DFT results

Within r2SCAN, a (01$\bar{1}$2) slab of ordered Ga$_{0.25}$Al$_{1.75}$O$_{3}$ (space group R$\bar{3}$) (outermost layer half a layer of O, subsurface 4 O and 4 Al) is found to have a calculated gap at face of 2.44 eV. A (100) slab of BaSr$_{2}$ZnO$_{4}$ (space group Cmcm) (outermost layer BaSr$_{2}$ZnO$_{4}$, subsurface BaSr$_{2}$ZnO$_{4}$) was studied in r2SCAN, where its calculated gap at face equals 1.78 eV. Within r2SCAN+U, the (10-14) surface of calcite-type VBO3 (space group R-3c) (ending in O over VBO) is found to have a calculated gap at face of 1.13 eV. Within r2SCAN, a (010) slab of ordered Ga$_{0.5}$Al$_{0.5}$N (space group Pmc2$_{1}$) (outermost layer GaN, subsurface AlN) is found to have a calculated gap at face of 2.81 eV.